First-principles data

r2SCAN predicts that an Al dopant on a Sn site (Al_Sn) in Cs2SrSn2S4 (C2/m) (sublattice concentration 1/6) (remark: doubtful) has a ΔE_sub of -0.56 eV.
r²SCANh predicts that KBaPtInTe4 (I4/mcm) has a calculated bandgap energy of 1.65 eV.
r2SCAN predicts that Sc4SbP2 (Cmcm) has a 400–700 nm absorption cross section per volume of a sphere in water in the small-particle limit of 12 μm²/μm³ and a 700–1350 nm absorption cross section per volume of a sphere in water in the small-particle limit of 8.3 μm²/μm³.
r2SCAN gives ScPt2Au (I-4m2) a reflectivity (450 nm) of 53 %, a reflectivity (550 nm) of 52 %, a reflectivity (633 nm) of 48 % and a reflectivity (650 nm) of 49 %.